DFT results

* orthorhombic In<sub>2</sub>RhGd (Cmcm, orthorhombic): DFT (r2SCAN) logarithmic derivative of the magnetic moment with respect to volume 0.04, K 93.3 GPa